WIr3 on CdS(000-1) / r2SCAN / specific interfacial energy 1.40 J/m²
Cs2CoO3 (Cmce) / r²SCAN+U / average Bader volume of Cs 34.6 Å^3 / average Bader volume of Co 9.2 Å^3 / average Bader volume of O 17.2 Å^3